Calculated properties

Calculations on Ta2FeB2 in P4/mbm, No. 127 with r2SCAN yield a misfit strain for the best symmetry-preserving match to diamond(001) of 14.4 %, a minimum matching area A_min on diamond(001) for a misfit tolerance of 2% of 120 Å², an epitaxial strain on diamond (001) (best simple symmetry-preserving lattice match) of 14.4 % and an ε_misfit (best simple match on diamond(001)) of 14.4 %.